Computed values

trigonal Mn2CuO6 (P-31m, trigonal) was studied in r2SCAN+U, where its Cu-3d N(E_F) per eV per Cu atom equals 0.52, its Mn-3d N(E_F) per eV per Mn atom equals 0.19 and its O-2p N(E_F) per eV per O atom equals 0.44.
Within r²SCAN, tetragonal Rh6NbHf (P4/mmm, tetragonal) is found to have a real part of the dielectric function at 633 nm of 7.3 and an imaginary part of the dielectric constant at a wavelength of 633 nm of 35.
Within SCAN, monoclinic SnSi4Ge (Cm, monoclinic) is found to have a density of states within about 0.4 eV of the Fermi energy of 0.101 states/eV per atom.
rhombohedral As2Te2Se (R-3m, rhombohedral) was studied in r2SCAN+rVV10, where its ΔE_vac across an isolated layer equals 0.00 eV.